Task: estimate the r²SCAN result for MgZr5Al3 (space group P63/mcm).
Answer: permittivity at 633 nm (ε1) 7.4 and permittivity at 633 nm (ε2) 21

Task: estimate the r²SCAN result for YIn(PO4)2 (space group I-4m2).
Answer: gap slope with pressure 63.0 meV/GPa, computed gap slope with log volume -9.08 eV, computed least direct gap slope with log volume -9.08 eV and hydrostatic bulk modulus 144 GPa

Task: estimate the r²SCAN result for Ru2B3 (space group P63/mmc).
Answer: percent change of axes for 1 percent of volume (a) 0.39 and percent change of axes for 1 percent of volume (c) 0.22

Task: estimate the r²SCAN+rVV10 result for Ca2O(OH)2 (space group P-3m1).
Answer: energy above hull 29 meV/atom, cohesive energy 4.90 eV/atom and density 2.64 g/cm³

Task: estimate the HSE06 + spin-orbit coupling result for mobile holes (h⁺) in potassium sodium gallium phosphide (K2NaGaP2) (space group Ibam).
Answer: Seebeck coefficient at 900 K (doping 1e+18 per cm³) 811 μV/K, Seebeck coefficient at 900 K (doping 1e+19 per cm³) 612 μV/K, Seebeck coefficient at 900 K (doping 1e+20 per cm³) 414 μV/K and Seebeck coefficient at 900 K (doping 1e+21 per cm³) 220 μV/K

Q: What does r²SCAN + spin-orbit coupling give for Al5P3Se3 (space group Pmm2)?
A: The undoped Seebeck coefficient (a, 600 K) is 107 μV/K, the undoped Seebeck coefficient (b, 600 K) is -1161 μV/K, the undoped Seebeck coefficient (b, 900 K) is -827 μV/K, the undoped Seebeck coefficient (c, 600 K) is -947 μV/K and the undoped Seebeck coefficient (c, 900 K) is -727 μV/K.

Q: What does r²SCAN give for KBe4(BO3)3 (space group P2/c)?
A: The energy of formation is -2.78 eV per atom.

Task: estimate the r²SCAN result for Ga2SiO4F2 (space group Pnma).
Answer: electron Frohlich coupling 1.87, electron polaron binding 147 meV, electron polaron mass 0.58 m_e, hole Frohlich coupling 5.28, hole polaron binding 438 meV and mean longitudinal polar phonon 77 meV

Q: What does r²SCAN give for the (012) surface of Y4BiS2 (space group Cmcm)?
A: The surface energy is 0.92 J/m².

Q: What does r²SCAN give for thulium nickel germanide (TmNiGe2) (space group Cmcm)?
A: The elastic constant (C44) is 60.3 GPa, the elastic constant (C55) is 51.7 GPa and the elastic constant (C66) is 36.7 GPa.

Task: estimate the revPBE+D3 result for BaCuB2O5 (space group C2).
Answer: energy of formation -2.10 eV per atom

Task: estimate the HSE result for P on C's site next to interstitial O in 4H-SiC (space group P63mc) (remark: P_C–O_i(+1) is lower with its parts further apart; shallow levels aren't counted).
Answer: highest stable charge 1 e

Q: What does r²SCAN give for CaPdZnGa2 intermetallic (space group I-4m2)?
A: The states at the Fermi level is 0.44 per eV per atom.

Q: What does r²SCAN give for magnesium scandium niobium nitride (MgSc2Nb3N6) (space group C2/m)?
A: The quadrupole coupling size (Sc) is 3.25 MHz and the highest NQR line (Sc) is 0.696 MHz.

Task: estimate the r²SCAN result for lanthanum platinum arsenide (La3Pt4As2) (space group C2/m).
Answer: electrons per atom (filled shells, As 4s) 1.5, band centre from the Fermi level (filled shells, As 4s) -11.48 eV, electrons per atom (filled shells, As 4p) 3.7 and band centre from the Fermi level (filled shells, As 4p) -3.50 eV

Task: estimate the GGA-PBEsol result for Ag4Cd2SnGeS8 (space group Pm) (at a pressure of 3 GPa).
Answer: volume 22.0 Å³ per atom